At the HSE06 level, a pair made of a hydrogen interstitial defect and a magnesium atom occupying a zinc lattice site (Hᵢ–Mg_Zn) in wurtzite zinc(II) oxide shows a pair binding energy (Fermi energy at the valence band edge, isolated defects minus complex) of 0.00 eV, a pair binding energy (Fermi energy at mid-gap, isolated defects minus complex) of 0.00 eV, a pair binding energy (Fermi energy at the conduction band edge, isolated defects minus complex) of 0.00 eV and a pair binding energy (neutral defects, isolated defects minus complex) of 0.00 eV.
According to GAM, the (11-20) surface of LaIrZn (P-6m2) (8.6 Å film) has an electron work function of 3.4 eV.